DFT results

At the r2SCAN meta-GGA level, YNiSn3 (Pbcm) shows a cell volume per atom of 22.6 A^3/atom.
According to r2SCAN meta-GGA, Ni2Te3 (R-3c) has a cell volume per atom of 21.6 A^3/atom.
At the r2SCAN+rVV10 level, CaY2Te3 (P-3m1) shows a cell volume per atom of 29.8 A^3/atom.
According to LAK, AgCs₂SbF₆ (Fm-3m, no. 225) has a cell volume per atom of 20.0 A^3/atom.